Calculated properties

Crystal & Space group & Theory & Result \\
\hline
Li2PrPb6 & F-43m & DFT-r2SCAN & cell volume V (Z = 4) 1022 Å³ \\
BiSb2Se2 & C2/m, #12 & r2SCAN+D4 & cell volume V 600.0 Å³; number of atoms in the cell 20 \\
alpha-manganese(II) sulfide & - & r2SCAN+rVV10 & cell volume V (8 atoms) 136.3 Å³; volume per atom 17.04 Å³ \\
Pd2HfGa & P6_3/mmc, #194 & DFT-r2SCAN & cell volume V (Z = 2) 134.1 Å³ \\
B3AsSe2 & R3m, #160 & r2SCAN+rVV10 & cell volume V (hexagonal axes, 18 atoms) 278.6 Å³; volume per atom 15.48 Å³ \\
Cs3KLi2P2 & Pm, #6 & BEEF-vdW & cell volume V (8 atoms) 282.0 Å³ \\
GaAlSb2 & P-4m2 & PET-OMAD-S (machine-learned potential) & cell volume V (4 atoms) 115.3 Å³ \\
SrLaZn2Si2 & Pmma, #51 & DFT-r2SCAN & cell volume V 276.8 Å³; number of atoms in the cell 12 \\